HSEsol run on tetragonal ordered Ge0.125Si0.875 (P-4m2, tetragonal), -3% uniaxial strain along [001] finished: calculated smallest direct gap = 0.759 eV
r²SCAN run on orthorhombic PuRu2SiC (Cmcm, orthorhombic) finished: plasma frequency = 2.14 eV, rms Fermi velocity = 1.85 ×10⁵ m/s, resistivity times mean free path = 22.5 ×10⁻¹⁶ Ω m², lowest plasma frequency = 1.94 eV, highest plasma frequency = 2.26 eV, resistivity times mean free path along best axis = 20.3 ×10⁻¹⁶ Ω m²
HSE06+SOC run on orthorhombic lanthanum yttrium oxide (Imma, orthorhombic), conduction electrons finished: Seebeck coefficient at 300 K (doping 1e+18 per cm³) = -460 μV/K, Seebeck coefficient at 300 K (doping 1e+19 per cm³) = -266 μV/K, Seebeck coefficient at 300 K (doping 1e+20 per cm³) = -106 μV/K, Seebeck coefficient at 300 K (doping 1e+21 per cm³) = -36 μV/K
r²SCAN+rVV10 run on BeSeO4·4H2O (Cmce) finished: formation energy = -1.22 eV/atom; vs experiment: BeSeO4(H2O)4 (phase not stated): formation enthalpy = -2112.9 kJ/mol (298.15 K)
HSE run on rhombohedral Ra4CeMn3O12 (R-3m, rhombohedral) finished: calculated least direct gap = 3.70 eV, calculated band gap with spin-orbit coupling = 3.62 eV
r²SCAN+U run on spinel magnesium cobaltite finished: bulk modulus = 215 GPa
GGA-PBEsol run on Fe4Ir (I4/m), +2% uniaxial strain along [110] finished: lowest optical phonon at the zone centre (negative if imaginary) = 163.9 cm⁻¹
r²SCAN run on monoclinic OsPS (P21/c, monoclinic) finished: vibrational free energy (50 K) = 57 meV/atom, vibrational free energy (100 K) = 56 meV/atom, vibrational free energy (200 K) = 47 meV/atom, vibrational free energy (298 K) = 30 meV/atom, vibrational free energy (600 K) = -59 meV/atom, vibrational free energy (1000 K) = -235 meV/atom
r²SCAN+rVV10 run on K3ScTe3 (C2/m) finished: band centre from the valence band top (filled shells, Te 5p) = -1.00 eV
r²SCAN run on orthorhombic LaCu6Zn6 (Immm, orthorhombic) finished: colour CIELAB (L*) = 86, colour CIELAB (a*) = 1, colour CIELAB (b*) = 5, colour CIELAB (C*) = 6
HSE12+SOC run on tetragonal KCuF2 (I-42d, tetragonal) finished: calculated band gap = 2.65 eV
r²SCAN run on In3GaP4 (P-43m) finished: bulk modulus = 72 GPa
r²SCAN+rVV10 run on P63/mmc Ti(0001) on R-3 MgTiO3(0001) finished: shortest distance across = 1.96 Å, interface dipole = 2.58 eV
r²SCAN with HSE06 band edges run on orthorhombic CdBeSe2 (Pna21, orthorhombic), Se vacancy defect, site 4a at 0.11 0.15 0.6, in the growth that favours it most finished: formation energy with Fermi level in mid gap = 1.63 eV
r²SCAN+rVV10 run on monoclinic Ba2GeSe2S2 (P21/m, monoclinic) finished: mean on site force constant (Ba) = 63 N/m, mean on site force constant (Ge) = 253 N/m, mean on site force constant (Se) = 88 N/m, mean on site force constant (S) = 122 N/m
HSE run on Sb in place of Si at the interface of IrSi(001) on Si(111), 1.3×10¹⁴ per cm² (remark: an idealized interface; the same calculation in r2SCAN failed its lab check) finished: shift of the electron barrier (doped less clean) = -0.57 eV
r²SCAN run on Bi6IrO12 (R-3) finished: formation energy = -1.18 eV/atom
r²SCAN+rVV10 run on amorphous silicon boron calcium oxide (B/(Si+B+Ca) = 0.34, Ca/(Si+B+Ca) = 0.25) (remark: a learned potential made the glass) finished: harmonic heat capacity (100 K) = 0.307 J/(g K), harmonic heat capacity (150 K) = 0.460 J/(g K), harmonic heat capacity (200 K) = 0.585 J/(g K), harmonic heat capacity (250 K) = 0.688 J/(g K), harmonic heat capacity (300 K) = 0.774 J/(g K), harmonic heat capacity (400 K) = 0.906 J/(g K)
r²SCAN with HSE06 band edges run on ZnInGaO4 (Cmcm), Al on Zn's site, in the growth that favours it most (remark: further charges may be stable) finished: formation energy with Fermi level at valence band top (charge +1) = -2.15 eV
GGA-PBEsol run on trigonal ordered Mg0.5Zn0.5O (P3m1, trigonal) finished: energy relative to the P-6m2 structure = -4.23 meV/atom
r²SCAN run on orthorhombic Ti6CO2 (Pnnm, orthorhombic) finished: unscreened plasma energy of free electrons = 2.17 eV, least unscreened plasma energy over polarisations = 1.75 eV, lowest plasmon = 15.31 eV, sunlight absorbed by an opaque piece = 47 %, daylight through a 10 nm film = 25 %, width of hyperbolic range = 0.00 eV
r²SCAN+rVV10 run on Sr2Mg2As3 (C2/m) finished: nearest neighbours (As–As) = 2.51 Å, nearest neighbours (Mg–As) = 2.60 Å, nearest neighbours (Sr–As) = 3.13 Å
r²SCAN shifted to the HSE06 gap run on Ba3SrPu2O9 (C2/m) finished: calculated onset above band gap = 0.21 eV, onset of direct absorption at 10 per μm = 4.40 eV, direct absorption at 589 nm = 0.00 per μm, efficiency of an ideal solar cell 0.5 μm thick by direct absorption = 6.6 %
r²SCAN+SOC run on B2 cesium auride, hole-type charge carriers finished: Seebeck coefficient at 300 K (doping 1e+18 per cm³) = 298 μV/K, Seebeck coefficient at 300 K (doping 1e+19 per cm³) = 126 μV/K, Seebeck coefficient at 300 K (doping 1e+20 per cm³) = 36 μV/K